Simulation summary

formula	symmetry	theory	result
GaN	P-6m2	SCAN	volume of the conventional unit cell 19.77 Å³; number of atoms in the cell 2; volume per atom 9.887 Å³
ZnSnAs2	P-4m2	r2SCAN	volume of the conventional unit cell (Z = 1) 101.0 Å³
LiRhGa2	Fm-3m	r2SCAN	volume of the conventional unit cell 216.8 Å³; number of atoms in the cell 16
MgGeP	R-3m	r2SCAN	volume of the conventional unit cell (hexagonal axes) 405.5 Å³; number of formula units Z 6; volume per atom 22.53 Å³
SbGa2Al2N5	R3m	PBEsol	volume of the conventional unit cell (hexagonal axes, Z = 3) 358.6 Å³; volume per atom 11.95 Å³
MnZr2N3	Immm	r2SCAN	volume of the conventional unit cell (12 atoms) 132.8 Å³
ordered Mg0.75Zn0.25O	Pm-3m	PBE	volume of the conventional unit cell (8 atoms) 79.51 Å³
TmNi4As2	P4_2/mnm	r2SCAN	volume of the conventional unit cell 190.5 Å³; number of formula units Z 2